formula, space group, method, electron effective mass m* [m_0]
BeCd3ZnTe5, "R3m, rhombohedral", r2SCAN, 0.12
Ca2HgZnTe4, "R3m, rhombohedral", PBEsol, 0.09
K2PuS3, "C2/m, monoclinic", r2SCAN+rVV10, 12.00
LiLa2AgO2Se2, P-4m2, PBEsol, 0.29